Computed values

r2SCAN+U predicts that NiSbF5 in P-1, No. 2 has a mean-field estimate of the ordering temperature of 75 K, a θCW of -75 K, a width of the magnon spectrum of 20 meV, a maximum magnon velocity of 11 km/s and a slowest spin-wave velocity vsw of 1.2 km/s.
r²SCAN gives Y2Co2Si in C2/c a mean-field estimate of the ordering temperature of 434 K and a width of the magnon spectrum of 668 meV.
r²SCAN gives Cd2Os2O7 in Fd-3m a mean-field estimate of the ordering temperature of 321 K, a θCW of -885 K, a width of the magnon spectrum of 222 meV, a maximum magnon velocity of 66 km/s and a slowest spin-wave velocity vsw of 47 km/s.
r2SCAN+U predicts that Ca2HfVO6 in C2/m has a mean-field estimate of the ordering temperature of 25 K and a θCW of -23 K.
r²SCAN predicts that Sc3Zr3FeSb2 in P-62m has a mean-field estimate of the ordering temperature of 688 K and a θCW of 688 K.
r2SCAN+U+rVV10 predicts that VCl4 in P-1 (remark: Some of its fitted couplings may be false, so none of these values can be relied on) has a mean-field estimate of the ordering temperature of 8.2 K, a θCW of 8.0 K and a width of the magnon spectrum of 8.2 meV.
r²SCAN predicts that WCrLa3O6S3 in P6_3/m, No. 176 has a mean-field estimate of the ordering temperature of 552 K, a θCW of -640 K, a width of the magnon spectrum of 87 meV and a maximum magnon velocity of 36 km/s.
r²SCAN gives Cd2KCs3F9 in P-3m1, No. 164 a mean-field estimate of the ordering temperature of 213 K, a θCW of 209 K and a width of the magnon spectrum of 1580 meV.
r²SCAN gives ZrCoGe in P4/nmm a mean-field estimate of the ordering temperature of 253 K, a θCW of 253 K and a width of the magnon spectrum of 326 meV.
r²SCAN predicts that Sc6CSb2 in Fm-3m, No. 225 has a mean-field estimate of the ordering temperature of 476 K, a θCW of 476 K and a width of the magnon spectrum of 594 meV.
r2SCAN+U gives RuNiF5 in C2/c, No. 15 a mean-field estimate of the ordering temperature of 67 K, a θCW of -44 K, a width of the magnon spectrum of 32 meV, a maximum magnon velocity of 5.7 km/s and a slowest spin-wave velocity vsw of 0.62 km/s.
r²SCAN gives TiCr5La5BaO18 in P3, No. 143 a mean-field estimate of the ordering temperature of 302 K and a θCW of -299 K.
r²SCAN gives ZnAuTi2 in Pmmm, No. 47 a mean-field estimate of the ordering temperature of 378 K, a θCW of 299 K, a width of the magnon spectrum of 428 meV and a slowest spin-wave velocity vsw of 13 km/s.